* Co2B (I4/mcm): PBE0 net magnetic moment 2.90 μB per formula unit